Simulation summary

[r²SCAN+rVV10 with HSE06 band edges] ordered GeSe0.875S0.125 in P-1, sulfur vacancy (VS) (remark: further charges may be stable): charge-state transition level (0/2+) referenced to the VBM = 0.42 eV, charge-state transition level (0/2+) under the CBM = 0.99 eV, charge-state transition level (-/0) referenced to the VBM = 0.81 eV, charge-state transition level (-/0) under the CBM = 0.60 eV, charge-state transition level (2-/-) referenced to the VBM = 0.98 eV, charge-state transition level (2-/-) under the CBM = 0.43 eV
[r²SCAN] AuPt2PdBa8 in P2/m: occupation n_5d per Au atom = 9.8, normalized first moment of the occupied Au 5d projected density of states about EF = -4.88 eV
[r²SCAN] Zr2ThF12 in C2/m: stiffness matrix element C44 = 55.9 GPa, stiffness matrix element C55 = 51.7 GPa, stiffness matrix element C66 = 63.5 GPa, stiffness matrix element C15 = -0.7 GPa, stiffness matrix element C25 = 3.7 GPa, stiffness matrix element C35 = -13.8 GPa
[BEEF-vdW] GaCo2Fe in Fm-3m: elastic stiffness c12 = 151.5 GPa, elastic stiffness c44 = 130.2 GPa, largest local magnetic moment (spin contribution) = 2.778 μB, Poisson's ratio from the Hill-averaged bulk and shear moduli = 0.296, aggregate compressional wave velocity VP = 5.895 km/s, shear sound speed (polycrystalline) = 3.175 km/s
[r²SCAN+rVV10 with HSE06 band edges] Pm-3m SmRh(110)/R-3m Ba3Nb2O8(01-15) (remark: this method failed a lab check: a barrier's change between two metals on one substrate; 4f levels left out): Schottky barrier to the conduction band = 0.773 eV, Schottky barrier to the valence band = 5.42 eV
[r²SCAN] AlB2-type chromium diboride in P6/mmm, (0001) facet, top layer a half-occupied layer of Cr, then 2 B: atom-projected moment m of the Cr atoms closest to the surface = 2.61 μB
[r²SCAN] TiOsP in P-62m: minimum Os–P interatomic distance = 2.37 Å, minimum Ti–P interatomic distance = 2.60 Å
[r²SCAN] KSbP2O8 in R-3, temp. 300 K: median group velocity of heat-carrying phonons along the direction of lowest thermal conductivity = 1.4 km/s, τ_median of heat carriers along the axis of smallest κ = 5.0 ps